DFT results

According to r²SCAN with spin–orbit coupling, Ca<sub>2</sub>MgSb<sub>2</sub> (Cmc2<sub>1</sub>, No. 36) (remark: The undoped crystal's own electrons and holes change the coefficient by 10 μV/K or more up to 10¹⁸ per cm³ at 900 K, and the second set's often at heavier doping and lower temperature too. Those values hang on the gap, and on giving electrons and holes the same relaxation time. r2SCAN usually makes a gap too narrow. HSE06 gives these bands a gap of 0.85 eV) has a undoped Seebeck coefficient with scattering by density of states (900 K) of -112 μV/K.
At the r²SCAN with spin–orbit coupling level, Bi<sub>2</sub>AsS<sub>2</sub> (C2/m, No. 12) (remark: The undoped crystal's own electrons and holes change the coefficient by 10 μV/K or more up to 10¹⁹ per cm³ at 300 K, up to 10¹⁹ at 600 K and up to 10²⁰ at 900 K, and the second set's often at heavier doping and lower temperature too. Those values, of which some even have their sign reversed, hang on the gap, and on giving electrons and holes the same relaxation time. r2SCAN usually makes a gap too narrow. HSE06 gives these bands a gap of 0.12 eV) shows a undoped Seebeck coefficient with scattering by density of states (300 K) of 62 μV/K, a undoped Seebeck coefficient with scattering by density of states (600 K) of 40 μV/K and a undoped Seebeck coefficient with scattering by density of states (900 K) of 19 μV/K.